formula  system  method  remark  result
a-TiO₂  substitutional Ru impurity at the Ti site, average over sites, Fermi level at the valence band maximum, referenced to hexagonal close-packed Ru and omega-phase Ti  r²SCAN  the same calculation in HSE06 failed its lab check; a learned potential made the glass  formation energy in charge state +2 5.09 eV; formation energy in charge state +1 5.85 eV; formation energy in charge state 0 7.40 eV; formation energy in charge state -1 9.47 eV; formation energy in charge state -2 12.02 eV
amorphous Si4O5N2  interstitial H, mean over sites, Fermi level at the valence band's top, against H2 molecules  HSE06  this method failed its lab check in oxides; a learned potential made the glass; HSE06 spreads holes too much in silica  formation energy in charge state +1 -2.32 eV; formation energy in charge state -1 3.64 eV
a-HfO₂  substitutional B impurity at the Hf site, mean over sites, Fermi level at the valence band's top, against α-rhombohedral B and hcp Hf  r²SCAN  the same calculation in HSE06 failed its lab check; a learned potential made the glass  formation energy in charge state 0 6.37 eV; formation energy in charge state -1 6.80 eV
a-Na₂Si₂O₅  substitutional Fe impurity at the Si site, site-averaged, EF at the VBM, referenced to bcc Fe and elemental Si  r²SCAN  the same calculation in HSE06 failed its lab check; a learned potential made the glass  formation energy in charge state +1 5.39 eV; formation energy in charge state 0 5.54 eV; formation energy in charge state -1 7.04 eV; formation energy in charge state -2 10.87 eV
a-In₂O₃  substitutional Se impurity at the O site, mean over defect sites, Fermi level at the valence band maximum, relative to trigonal Se and gas-phase O₂ molecules  r²SCAN  the same calculation in HSE06 failed its lab check; a learned potential made the glass  formation energy in charge state +2 1.46 eV; formation energy in charge state +1 2.89 eV; formation energy in charge state 0 3.53 eV
a-Ta₂O₅  substitutional Ce impurity at the Ta site, site-mean value, Fermi energy at the valence band edge, chemical potentials from face-centered cubic cerium and body-centered cubic tantalum  r²SCAN  the same calculation in HSE06 failed its lab check; a learned potential made the glass  formation energy in charge state 0 1.55 eV; formation energy in charge state -1 1.91 eV; formation energy in charge state -2 4.73 eV
amorphous La2O3  Cd on La's site, mean over sites, Fermi level at the valence band's top, against hcp Cd and double hcp La  r²SCAN  the same calculation in HSE06 failed its lab check; a learned potential made the glass  formation energy in charge state 0 7.18 eV; formation energy in charge state -1 7.49 eV
a-Y₂O₃  substitutional Sn impurity at the Y site, site average, EF − EV = 0, elemental references: α-Sn, hcp Y  r²SCAN  the same calculation in HSE06 failed its lab check; a learned potential made the glass  formation energy in charge state +1 3.47 eV; formation energy in charge state 0 6.37 eV; formation energy in charge state -1 8.15 eV
a-Zr₂Al₂O₇  substitutional Pb impurity at the Al site, site-averaged, EF at VBM, μ from fcc Pb and fcc Al  r²SCAN  the same calculation in HSE06 failed its lab check; a learned potential made the glass  formation energy in charge state +1 5.41 eV; formation energy in charge state 0 7.18 eV; formation energy in charge state -1 8.32 eV
a-Al₂SiO₅  substitutional F impurity at the O site, site mean, εF = ε_VBM, chemical potentials taken from the total energies of the F₂ and O₂ molecules  r²SCAN  the same calculation in HSE06 failed its lab check; a learned potential made the glass  formation energy in charge state +1 -1.44 eV; formation energy in charge state 0 2.44 eV; formation energy in charge state -1 5.04 eV
a-Si₂N₂O  substitutional Ga impurity at the Si site, site-averaged, EF at the VBM, chemical potentials from α-Ga and elemental Si  r²SCAN  the same calculation in HSE06 failed its lab check in oxides; a learned potential made the glass  formation energy in charge state 0 3.34 eV; formation energy in charge state -1 3.74 eV; formation energy in charge state -2 7.38 eV
a-SnO₂  substitutional F impurity at the O site, site mean, εF = ε_VBM, chemical potentials taken from the total energies of the F₂ and O₂ molecules  r²SCAN  the same calculation in HSE06 failed its lab check; a learned potential made the glass; only 1 of 6 sites gave a value  formation energy in charge state 0 -0.47 eV
a-SiO₂  interstitial F atom, site average at EF = Ev, μ from the F₂ molecule  HSE06  this method failed its lab check; a learned potential made the glass; HSE06 spreads holes too much in silica; the carrier often lies away from the defect  formation energy in charge state 0 -0.29 eV
a-HfSiO₄  substitutional S impurity at the Hf site, mean over sites, Fermi level at the valence band's top, against orthorhombic S8 and hcp Hf  r²SCAN  the same calculation in HSE06 failed its lab check; a learned potential made the glass  formation energy in charge state +2 6.06 eV; formation energy in charge state +1 8.35 eV; formation energy in charge state 0 8.71 eV; formation energy in charge state -1 11.90 eV
a-ZrO₂  substitutional Yb impurity at the Zr site, site average, EF − EV = 0, elemental references: fcc Yb, omega-phase Zr  r²SCAN  the same calculation in HSE06 failed its lab check; a learned potential made the glass  formation energy in charge state -1 3.39 eV; formation energy in charge state -2 6.62 eV
a-InGaZnO₄  substitutional Pd impurity at the In site, EF = E_VBM, μ_Pd = E(fcc Pd), μ_In = E(tetragonal In), energies per atom, average over sites  r²SCAN  the same calculation in HSE06 failed its lab check; a learned potential made the glass  formation energy in charge state +1 3.49 eV; formation energy in charge state 0 3.84 eV; formation energy in charge state -1 4.95 eV; formation energy in charge state -2 7.56 eV; formation energy in charge state -3 10.64 eV